According to r2SCAN, Ti7AlN2 in Fm-3m has a volume of the conventional unit cell of 566.6 Å³ and a number of formula units Z of 4.
At the r²SCAN+rVV10 level, C16H20ClNO2 in P-1 shows a unit-cell volume of 681.6 Å³, a number of formula units Z of 2 and a volume per atom of 8.520 Å³.
According to B3LYP, Ta3N3SeS2 in Pmmn has a unit cell volume (Z = 2) of 542.9 Å³.
At the r2SCAN level, LaAs5 in P21/m shows a volume of the unit cell of 293.0 Å³ and a number of formula units Z of 2.